In2Al2As3Bi (space group Amm2, no. 38) by DFT (PBEsol) => unit-cell volume 439.9 Å³, number of formula units Z 2, volume per atom 27.49 Å³
Ca(H2SO4)(SO4)·H2O (space group P-1, no. 2) by r²SCAN+rVV10 => cell volume 363.5 Å³, number of formula units Z 2
cobalt aluminum oxide CoAl3O6 (space group Cm, no. 8) by DFT (r2SCAN) => cell volume V 186.6 Å³, number of formula units Z 2
palmierite-type strontium orthovanadate by DFT (r2SCAN) => conventional cell volume (hexagonal axes) 548.1 Å³, number of atoms in the cell 39
Te2SeSO8 (space group Cm, no. 8) by MACE-MPA-0 (machine-learned potential) => unit cell volume (Z = 2) 394.4 Å³
zirconium silicon telluride (space group P4/nmm, no. 129) by PBE+D3(BJ) => unit cell volume (6 atoms) 123.0 Å³
hafnium tantalum vanadium oxide HfTa2VO8 (space group C222, no. 21) by DFT (r2SCAN) => conventional cell volume 313.4 Å³, number of formula units Z 2
defect stannite zinc indium selenide by r²SCAN+rVV10 => cell volume (Z = 2) 376.7 Å³